With r2SCAN+D4, we obtain for rhombohedral antimony tritelluride (R3̄m) a total spin moment of 0.00 μB per formula unit.